the crystalline MoTiC₂/amorphous HfSiO₄ interface, with 7 O/nm² at the interface was studied in r2SCAN with HSE06 band edges (remark: a learned potential made the glass; doubtful), where its hole barrier equals 4.138 eV.
the crystalline Nb₃ScN₄/amorphous HfO₂ interface, with 7 O/nm² at the interface was studied in r2SCAN with HSE06 band edges (remark: a learned potential made the glass; doubtful), where its hole barrier equals 2.687 eV.
Within r2SCAN with HSE06 band edges, the W₃Ti/amorphous SiO₂ interface (remark: a learned potential made the glass; doubtful) is found to have a hole barrier of 5.324 eV.
Within r2SCAN with HSE06 band edges, the crystalline Zr₃W/amorphous ZrO₂ interface (remark: a learned potential made the glass; doubtful) is found to have a hole barrier of 4.205 eV.
Within r2SCAN with HSE06 band edges, the crystalline MoTaN₂/amorphous HfO₂ interface, with 7 O/nm² at the interface (remark: a learned potential made the glass; doubtful) is found to have a hole barrier of 2.94 eV.
TcTi on amorphous Al2O3 was studied in r2SCAN with HSE06 band edges (remark: a learned potential made the glass; doubtful), where its hole barrier equals 4.357 eV.
4H-SiC with an amorphous LuNbO₄ overlayer was studied in r2SCAN with hybrid band edges (remark: a learned potential made the glass), where its hole barrier equals 2.407 eV.
Within r2SCAN with HSE06 band edges, Bi on In2AsP(001) (remark: this method failed a lab check: a barrier's change between two contacts on one III–V crystal; this method failed a lab check: a barrier's change between two nitrides or other such compounds on Si or Ge) is found to have a hole barrier of 0.62 eV.
Within r2SCAN with HSE06 band edges, the MgNi/amorphous ZrO₂ interface (remark: a learned potential made the glass; doubtful) is found to have a hole barrier of 4.30 eV.
a Hf(0001) contact to BiOI monolayer was studied in r2SCAN+rVV10 with HSE06 band edges (remark: this method failed a lab check: a barrier's change between two contacts, against spectra), where its hole barrier equals 2.738 eV.
Within r2SCAN with HSE06 band edges, the IrRe/amorphous Al₂O₃ interface (remark: a learned potential made the glass; doubtful) is found to have a hole barrier of 3.597 eV.
Within r2SCAN with HSE06 band edges, the Sb₃Zr/amorphous SiO₂ interface (remark: a learned potential made the glass; doubtful) is found to have a hole barrier of 4.80 eV.